- AlGa6In in No. 38: DFT-r2SCAN N(E_F) 0.43 per eV per atom
- AlMn8Hf3 in No. 156: DFT-r2SCAN N(E_F) 0.62 per eV per atom
- LaRh2SnP in P4/nmm: DFT-r2SCAN N(E_F) 0.38 per eV per atom
- Ba2Pd4Ga3Ge in P-4m2: DFT-r2SCAN N(E_F) 0.53 per eV per atom
- Zn4LaGe3 in No. 123: DFT-r2SCAN N(E_F) 0.22 per eV per atom
- Y7Au2Te2 in Imm2: DFT-r2SCAN N(E_F) 0.66 per eV per atom
- ZnRhNiV in No. 99: DFT-r2SCAN N(E_F) 0.70 per eV per atom
- PtPd2Sr6 in No. 58: DFT-r2SCAN N(E_F) 0.40 per eV per atom